First-principles data

Q: What does DFT (LDA) give for HfTi3S3Se5 (space group P3m1)?
A: The density of states N(E) averaged over approximately EF ± 0.4 eV is 0.330 states/eV per atom.

Q: What does vdW-DF2 give for Rh5Co (space group P4/mmm)?
A: The density of states N(E) averaged over approximately EF ± 0.4 eV is 1.407 states/eV per atom and the largest on-site spin moment is 1.540 μ_B.